According to r²SCAN, rippite (KNbSi₂O₇) has a Raman shift of the strongest line of 713 cm-1, an area % of the strongest Raman peak of 49, a Raman efficiency of the strongest peak of 350 ×10⁻⁹ per cm per sr, a total Raman scattering efficiency S of 700 ×10⁻⁹ per cm per sr and a Tr(ε∞)/3 of 3.01.
At the r²SCAN level, K₂Zn₂Si₈O₁₉ (C2, No. 5) shows a Raman shift of the strongest line of 468 cm-1, an area % of the strongest Raman peak of 14, a Raman efficiency of the strongest peak of 10 ×10⁻⁹ per cm per sr, a total Raman scattering efficiency S of 75 ×10⁻⁹ per cm per sr and a Tr(ε∞)/3 of 2.48.
At the r²SCAN level, triclinic Mg₂B₂O₅ shows a Raman shift of the strongest line of 846 cm-1, an area % of the strongest Raman peak of 33, a Raman efficiency of the strongest peak of 12 ×10⁻⁹ per cm per sr, a total Raman scattering efficiency S of 36 ×10⁻⁹ per cm per sr and a Tr(ε∞)/3 of 2.69.
At the r2SCAN+rVV10 and r2SCAN level, Zn3In2Te6 (R3) shows a Raman shift of the strongest line of 103 cm-1, an area % of the strongest Raman peak of 37, a Raman efficiency of the strongest peak of 7700 ×10⁻⁹ per cm per sr, a total Raman scattering efficiency S of 21000 ×10⁻⁹ per cm per sr and a Tr(ε∞)/3 of 8.37.
According to r²SCAN, Tl2Zr3OF12 (R-3m) has a Raman shift of the strongest line of 498 cm-1, an area % of the strongest Raman peak of 13, a Raman efficiency of the strongest peak of 24 ×10⁻⁹ per cm per sr, a total Raman scattering efficiency S of 190 ×10⁻⁹ per cm per sr and a Tr(ε∞)/3 of 2.96.
At the r²SCAN level, PbZrO₃ (Cm, No. 8) shows a Raman shift of the strongest line of 112 cm-1, an area % of the strongest Raman peak of 13, a Raman efficiency of the strongest peak of 170 ×10⁻⁹ per cm per sr, a total Raman scattering efficiency S of 1300 ×10⁻⁹ per cm per sr and a Tr(ε∞)/3 of 5.51. Measurements on PbZrO3 (Pbam) find an electronic permittivity of 4.8.
According to r²SCAN, Na₅Nd₄Ge₄O₁₆F (I4̄, No. 82) has a Raman shift of the strongest line of 800 cm-1, an area % of the strongest Raman peak of 17, a Raman efficiency of the strongest peak of 49 ×10⁻⁹ per cm per sr, a total Raman scattering efficiency S of 280 ×10⁻⁹ per cm per sr and a Tr(ε∞)/3 of 3.19.
According to r2SCAN+rVV10 and r2SCAN, Pd₃P₂S₈ (P3̄m1, No. 164) has a Raman shift of the strongest line of 100 cm-1, an area % of the strongest Raman peak of 35, a Raman efficiency of the strongest peak of 4200 ×10⁻⁹ per cm per sr, a total Raman scattering efficiency S of 12000 ×10⁻⁹ per cm per sr and a Tr(ε∞)/3 of 6.45.